First-principles data

[WC] RhB (P63/mmc): calculated Eg = 0.00 eV
[r2SCANh] RbKSe5 (Cm): calculated Eg = 1.38 eV
[optPBE-vdW] CaV₂O₆ (calcium metavanadate) (C2/m, no. 12): calculated Eg = 2.66 eV
[r2SCAN meta-GGA] Ni₂Ti₃W (P4/mmm, no. 123): calculated Eg = 0.00 eV
[HSE06 hybrid DFT] C₁₂H₁₈Mn₃N₄O₁₈ (P1̄, no. 2): calculated Eg = 2.54 eV
[HSE06 hybrid DFT] F₈Pb₂Ti (C2/m, no. 12): calculated Eg = 4.65 eV
[HSE06 hybrid DFT] Li4Ca3Ge2N6 (C2/m): calculated Eg = 3.82 eV
[HSE06 hybrid DFT] Li₂NiO₈P₂ (Cm, no. 8): calculated Eg = 0.75 eV
[HSE06 hybrid DFT] LaO₆PZr (P312, no. 149): calculated Eg = 4.71 eV
[HSE06 hybrid DFT] Ge₄S₇Sb₂ (R3̄m, no. 166), -3% uniaxial deformation along [11̄00], cell otherwise fixed: calculated Eg = 0.38 eV
[HSE06+D3] GeInSe₃ (P3̄1m, no. 162): calculated Eg = 1.37 eV
[HSE06 hybrid DFT] Zr5Te (C2/m) (remark: doubtful: it relaxed to a cell whose proportions differ from the given one's by over 8%): calculated Eg = 0.00 eV
[HSE06+D3] GeSe₁₀Sn₄ (C2/m, no. 12), 2D form, 1L: calculated Eg = 1.26 eV
[r2SCAN meta-GGA] GaMg₆Pd₃ (Cmc2₁, no. 36): calculated Eg = 0.00 eV
[HSE06 hybrid DFT] BiCe₂Rb₃Se₆ (C2/m, no. 12): calculated Eg = 3.41 eV
[HSE06 hybrid DFT] AgNiRhW (P4mm, no. 99): calculated Eg = 0.00 eV